DFT results

According to the study of a defect (r2SCAN, along one configuration coordinate), a N-for-O substitution (N<sub>O</sub>) in ZrAg<sub>2</sub>SiO<sub>5</sub> (No. 62) has a full width at half maximum of the defect emission at 300 K of 0.49 eV and a total Huang-Rhys (HR) factor of the defect centre of 11.9. According to the study of a defect (r2SCAN+rVV10, along one configuration coordinate), a Sb-for-Te substitution (Sb<sub>Te</sub>) in Zn<sub>2</sub>Cd<sub>2</sub>TeSe<sub>3</sub> (No. 5) has a full width at half maximum of the defect emission at 300 K of 0.26 eV and a total Huang-Rhys (HR) factor of the defect centre of 11.8.